| compound | symmetry | functional | remark | result |
|---|---|---|---|---|
| tetragonal Fr4USe5 | I4 | r2SCAN+rVV10 | - | unit cell volume 824.0 Å³; number of formula units Z 2; volume per atom 41.20 Å³ |
| ZrTiN | Pmn21 | vdW-DF-cx | - | unit cell volume (6 atoms) 84.25 Å³ |
| hexagonal trisodium antimonide | P6$_{3}$/mmc, hexagonal | rSCAN | - | unit cell volume (8 atoms) 235.4 Å³ |
| Ba$_{6}$RuSn$_{2}$ | Fm-3m, cubic | r2SCAN+rVV10 | - | unit cell volume 1405 Å³; number of formula units Z 4; volume per atom 39.04 Å³ |
| CoMoSi$_{4}$ | P4/mmm, tetragonal | GGA-PBE | - | unit cell volume (6 atoms) 76.97 Å³ |
| C32H32N2O4Zn | C2 | r2SCAN+rVV10 | - | unit cell volume 1288 Å³; number of atoms in the cell 142 |
| MoFe$_{3}$Al$_{6}$Si$_{2}$ | P4/nmm, tetragonal | GGA-PBEsol | - | unit cell volume 306.2 Å³; number of atoms in the cell 24 |
| Ag2SiTeS2 | Imm2 | r2SCAN+rVV10 | - | unit cell volume (Z = 2) 288.0 Å³ |
| W$_{4}$Mo | Fmmm, orthorhombic | GGA-PBE | - | unit cell volume 321.9 Å³; number of formula units Z 4; volume per atom 16.10 Å³ |
| V$_{2}$CdBr$_{6}$ | C2/m, monoclinic | rVV10 | not the ground state | unit cell volume 488.1 Å³; number of atoms in the cell 18 |
| Bi2PtI2 | I4/m | r2SCAN+rVV10 | - | unit cell volume 762.0 Å³; number of formula units Z 4 |
| RbNa$_{2}$O(OH) | I4mm, tetragonal | r²SCAN | - | unit cell volume (Z = 2) 169.7 Å³ |